Simulation summary

Compound; Space group; Method; Remark; Formation energy referenced to the I41/amd phases of Zn2NF and Zn2NH [meV per atom]
orthorhombic Zn8N4HF3; C222; r2SCANh; doubtful: it includes the strain energy of another functional's geometry; -3.996